In2GaAl2Sb5 (Imm2) by PET-MAD-S 1.6+D3(BJ) (machine-learned potential) -> conventional cell volume (20 atoms) 619.6 Å³
K3Ga2As2 (Immm) by r2SCAN+rVV10 -> conventional cell volume (14 atoms) 406.0 Å³, volume per atom 29.00 Å³
InAl3As3Sb (Cm) by PET-MAD-S 1.6+D3(BJ) (machine-learned potential) -> conventional cell volume 408.1 Å³, number of formula units Z 2
Sc2CuGa3 (P3m1) by AM05 -> conventional cell volume 100.8 Å³, number of formula units Z 1
InTe (indium(II) telluride) (R3m) by vdW-DF -> conventional cell volume (hexagonal axes) 491.0 Å³, number of formula units Z 6
HgZnSeTe (P3m1) by DFT-LDA -> conventional cell volume 108.7 Å³, number of formula units Z 1
LaGa2 (Imma) by optB88-vdW -> conventional cell volume (Z = 4) 283.0 Å³, volume per atom 23.59 Å³
AgCdCr4Se8 (F-43m) by DFT (r2SCAN) -> conventional cell volume (56 atoms) 1241 Å³
Mn3Po2Te (Pmmn) by r2SCAN+rVV10 -> conventional cell volume (Z = 2) 360.1 Å³
MnTa2S6 (C2/m) by r2SCAN+rVV10 -> conventional cell volume 351.2 Å³, number of atoms in the cell 18
LuNbO4 (lutetium orthoniobate) (P-4m2) by DFT (r2SCAN) -> conventional cell volume (Z = 1) 67.29 Å³
Rh3Pt5 (I-4m2) by BEEF-vdW -> conventional cell volume (Z = 2) 244.8 Å³
NiAs-type zirconium monotelluride by BEEF-vdW -> conventional cell volume 97.09 Å³, number of atoms in the cell 4
ScAlRh2 (Fm-3m) by DFT (r2SCAN) -> conventional cell volume (16 atoms) 236.4 Å³, volume per atom 14.78 Å³
alpha-PbO2-type tin(IV) oxide (Pbcn) by r2SCAN+rVV10 -> conventional cell volume 141.4 Å³, number of formula units Z 4
InAlP2 (P3m1) by MACE-MPA-0 (machine-learned potential) -> conventional cell volume (12 atoms) 283.0 Å³
Ta2W (C2/m) by DFT (PBEsol) -> conventional cell volume (Z = 4) 202.8 Å³
kotulskite (palladium monotelluride) (P63/mmc) by PET-OMAD-S (machine-learned potential) -> conventional cell volume 84.55 Å³, number of atoms in the cell 4
Ta2O5 (ditantalum pentoxide) (Cmmm) by DFT (PBE) -> conventional cell volume 198.0 Å³, number of atoms in the cell 14, volume per atom 14.15 Å³
NiAl3 (P-6m2) by DFT-LDA -> conventional cell volume 55.52 Å³, number of formula units Z 1
Li2BaTiO4 (I-42m) by rigid-ion Morse (force field) -> conventional cell volume (16 atoms) 214.3 Å³
hcp elemental lithium (P63/mmc) by DFT (PBE) -> conventional cell volume 40.21 Å³, number of atoms in the cell 2
rocksalt barium monotelluride (Fm-3m) by r2SCAN+D3(BJ) -> conventional cell volume (Z = 4) 348.3 Å³
In3GaSe3S (R3m) by SevenNet-l3i5+D3(BJ) (machine-learned potential) -> conventional cell volume (hexagonal axes) 660.7 Å³, number of atoms in the cell 24
B1 lanthanum monotelluride by DFT-LDA -> conventional cell volume (Z = 4) 256.2 Å³, volume per atom 32.02 Å³
α-elemental tin (Fd-3m) by BLYP -> conventional cell volume 315.8 Å³, number of atoms in the cell 8
wolframite-type magnesium molybdate by RPBE -> conventional cell volume (12 atoms) 139.7 Å³, volume per atom 11.64 Å³
InGaAs2 (Pm) by PBE+D3(BJ) -> conventional cell volume 415.0 Å³, number of formula units Z 4
Dy4Se7 (P-4m2) by DFT (r2SCAN) -> conventional cell volume 263.0 Å³, number of formula units Z 1
CsMnUS4 (P21/m) by r2SCAN+rVV10 -> conventional cell volume (Z = 2) 367.5 Å³, volume per atom 26.25 Å³
Cu2GeSTe2 (Cm) by PET-OMAD-S (machine-learned potential) -> conventional cell volume (Z = 2) 280.2 Å³
In5SbTe9 (P31m) by rev-vdW-DF2 -> conventional cell volume (15 atoms) 477.1 Å³